Calculated properties

At the GGA-PBEsol level, the magnesium indium aluminum oxide Mg2InAl3O8 (space group No. 166) shows a volume of 10.3 Å³ per atom.